Calculated properties

1. β-Ti2Be17: r²SCAN mean Bader basin volume (Ti) 10.6 Å³, mean Bader basin volume (Be) 4.3 Å³
2. Zr3Ni2Ga4 (space group C2/m): r²SCAN mean Bader basin volume (Zr) 15.1 Å³, mean Bader basin volume (Ni) 14.9 Å³, mean Bader basin volume (Ga) 18.5 Å³